DFT results

With PBEsol, we obtain for rock-salt HfC in Fm-3m, #225 a conventional cell volume of 98.23 Å³ and a number of atoms in the cell of 8.

With LDA, we obtain for Ti2Te in I4/mmm, #139 a cell volume of 104.8 Å³ and a number of formula units Z of 2.

Calculations on BaZnGa2In in I-4m2, #119 with PBEsol yield a volume of the conventional unit cell (Z = 2) of 229.7 Å³.

Calculations on GeSiC2 in R3m, #160 with r2SCAN+D3(BJ) yield a cell volume (hexagonal axes) of 138.8 Å³, a number of atoms in the cell of 12 and a volume per atom of 11.56 Å³.

With r2SCAN+U, we obtain for Cs3FeI3Br2F in Pc a unit cell volume of 817.6 Å³ and a number of formula units Z of 2.

Calculations on LiPdRhI6 in Fdd2 with r2SCAN+rVV10 yield a unit cell volume (72 atoms) of 2294 Å³.

With MACE-MPA-0 (machine-learned potential), we obtain for SrCaSn in Pnma a unit cell volume (Z = 4) of 415.7 Å³ and a volume per atom of 34.64 Å³.

With MACE-MPA-0+D3(BJ) (machine-learned potential), we obtain for brownmillerite Sr2In2O5 in Ima2 a unit cell volume of 568.8 Å³, a number of atoms in the cell of 36 and a volume per atom of 15.80 Å³.

Calculations on LaRu2ZnP in P4/nmm, #129 with r2SCAN yield a volume of the unit cell (Z = 2) of 173.2 Å³.

Calculations on Y3Cu2Ga in P-3m1, #164 with r2SCAN yield a volume of the conventional unit cell (12 atoms) of 258.6 Å³.

With r2SCAN+rVV10, we obtain for Pa2Pd2Bi in P4/mbm, #127 a unit cell volume (10 atoms) of 224.7 Å³ and a volume per atom of 22.47 Å³.

Calculations on Hf3NbC2Si2 in P3m1, #156 with PET-OMat-S (machine-learned potential) yield a unit-cell volume (Z = 1) of 121.6 Å³ and a volume per atom of 15.20 Å³.

Calculations on half-Heusler MgCuSb with PBEsol yield a unit cell volume (12 atoms) of 234.3 Å³.

With MACE-MPA-0 (machine-learned potential), we obtain for NbZr2O6 in P-3m1, #164 a unit cell volume of 100.1 Å³ and a number of atoms in the cell of 9.

With SCAN+rVV10, we obtain for Zr3SnO in Pm-3m, #221 a unit-cell volume (Z = 1) of 89.72 Å³.

With r2SCAN, we obtain for Sr2Al7Ge in P4/mmm, #123 a conventional cell volume (Z = 2) of 440.2 Å³.

Calculations on Fe4AsP in P4mm with PBE yield a cell volume (6 atoms) of 72.49 Å³.

With r2SCAN+rVV10, we obtain for ScAs3Se6 in P-6, #174 a unit cell volume of 595.4 Å³ and a number of atoms in the cell of 20.

With r2SCAN, we obtain for GaAl3Te6 in P1 a volume of the conventional unit cell (10 atoms) of 326.3 Å³.

Calculations on TiAlO3 in R3c, #161 with PBEsol yield a unit-cell volume (hexagonal axes, 30 atoms) of 284.3 Å³.

Calculations on Li3LaSb2 in P-3m1 with r2SCAN yield a unit cell volume (Z = 1) of 139.4 Å³.

Calculations on Ca4PbTe5 in I4/mmm, #139 with HSE06 yield a conventional cell volume of 659.7 Å³ and a number of formula units Z of 2.

With r2SCAN+rVV10, we obtain for Pb2Si3C3Sn2 in R3m, #160 a unit cell volume (hexagonal axes) of 549.2 Å³ and a number of atoms in the cell of 30.

Calculations on ZrTa2Mn3Si6 in Immm, #71 with PBE yield a conventional cell volume of 662.4 Å³ and a number of formula units Z of 4.

With PBEsol, we obtain for KNaMgCdBi2 in Pmm2 a cell volume of 185.3 Å³ and a number of atoms in the cell of 6.

With PBEsol, we obtain for Ga3AlP2Sb2 in P3m1, #156 a volume of the unit cell of 193.5 Å³ and a number of atoms in the cell of 8.

With r2SCAN, we obtain for K4RhIr3S8 in R-3m, #166 a unit cell volume (hexagonal axes, 48 atoms) of 958.6 Å³.

With HSE06, we obtain for Si4GeSn3 in Pmm2, #25 a unit cell volume of 203.3 Å³ and a number of atoms in the cell of 8.

Calculations on MoPt5 in Cmmm, #65 with PET-OMat-S (machine-learned potential) yield a unit cell volume of 186.6 Å³ and a number of atoms in the cell of 12.

With PET-OMAD-S (machine-learned potential), we obtain for MgSc2HfN4 in P2/m a unit cell volume (Z = 1) of 88.41 Å³.

Calculations on CuAgZnSiSe2Te2 in C2, #5 with r2SCAN yield a cell volume V (16 atoms) of 405.6 Å³.

With r2SCAN, we obtain for Gd3RuO6 in Ia-3, #206 a unit cell volume (80 atoms) of 1156 Å³.